First-principles data

GAM gives AgHg$_2$InSe$_4$ (Ama2, no. 40) a ΔH$_f$ of -0.21 eV/atom.